Computed values

Formula	Symmetry	Method	Result
ordered ZnS0.6Se0.4	R3m	PET-OMat-S+D3(BJ) (machine-learned potential)	volume of the conventional unit cell (hexagonal axes, 30 atoms) 621.7 Å³
Ca2SbH	P4/nmm	r²SCAN	unit cell volume (Z = 2) 183.4 Å³; volume per atom 22.93 Å³
ThCaBr6	Pmma	r²SCAN+rVV10	unit cell volume (16 atoms) 463.8 Å³
scacchite (MnCl2)	-	SCAN	unit-cell volume (hexagonal axes, Z = 3) 209.4 Å³; volume per atom 23.27 Å³
CsCl-type OsZr	-	MACE-MPA-0 (machine-learned potential)	unit cell volume (2 atoms) 35.60 Å³
Au3Sn2	Fdd2	GGA-PBEsol	cell volume V (Z = 8) 820.7 Å³
Li5MgPb3	P63/mcm	r²SCAN	unit cell volume 369.0 Å³; number of formula units Z 2
SnNb(PO4)3	R3c	r²SCANh	cell volume (hexagonal axes) 1455 Å³; number of formula units Z 6; volume per atom 14.26 Å³
SnCa4GeTe6	C2/m	GGA-PBEsol	conventional cell volume (24 atoms) 731.6 Å³
BaSiTe3	P-1	LDA	unit cell volume 330.9 Å³; number of formula units Z 2; volume per atom 33.09 Å³
InLi	Pm-3m	r²SCAN	volume of the conventional unit cell 38.69 Å³; number of atoms in the cell 2
PtTe	P63/mmc	GGA-PBEsol	cell volume V (Z = 2) 85.48 Å³
Cu2CeSi2	I4/mmm	BEEF-vdW	cell volume (Z = 2) 167.4 Å³
ZnHg3S4	Amm2	Stillinger-Weber (force field)	volume of the conventional unit cell 379.9 Å³; number of formula units Z 2
Ga4TeSeS2	R3m	vdW-DF3-opt2	cell volume (hexagonal axes) 588.3 Å³; number of atoms in the cell 24
CoNiCa2N2	P42/mnm	r²SCAN	unit cell volume (Z = 2) 176.4 Å³
SnGeSe2	Pmn21	rVV10	cell volume V (8 atoms) 215.6 Å³
Ga2SnTe	I-42d	GGA-PBEsol	cell volume V 473.4 Å³; number of formula units Z 4
Sb4P3Se	Pm	GGA-PBEsol	unit cell volume (Z = 1) 185.2 Å³
Sr2HgUO6	R-3m	r²SCAN	cell volume V (hexagonal axes, Z = 3) 494.1 Å³
Bi2P3N7	P-421m	r²SCAN	cell volume (24 atoms) 292.3 Å³
LiAu2TaS4	P2/m	HSE06+D3	cell volume V (8 atoms) 153.0 Å³
PtFe2	I4/mmm	r²SCAN	volume of the conventional unit cell (Z = 2) 80.52 Å³; volume per atom 13.42 Å³
AlPdIrZr	F-43m	mBEEF	unit cell volume 254.0 Å³; number of formula units Z 4
ZnMg2CdS3Se	Cm	PBEsol+D3(BJ)	unit-cell volume (16 atoms) 357.5 Å³
Co2CuO3	Immm	r²SCAN	unit cell volume (12 atoms) 113.4 Å³
Heusler ScPd2In	Fm-3m	GGA-PBE	unit cell volume 286.0 Å³; number of formula units Z 4
Sn3Zr2S2Se8	P3m1	rev-vdW-DF2	unit-cell volume 379.1 Å³; number of atoms in the cell 15
FeMn3	P4/mmm	r²SCAN	unit-cell volume (4 atoms) 52.32 Å³; volume per atom 13.08 Å³
CuIrWV	Pmmm	LDA	cell volume V (Z = 1) 52.74 Å³
Ni5O8	R-3m	HSE	unit-cell volume (hexagonal axes) 399.0 Å³; number of formula units Z 3; volume per atom 10.23 Å³
VNb8	I4/mmm	r²SCAN	unit cell volume (Z = 2) 315.4 Å³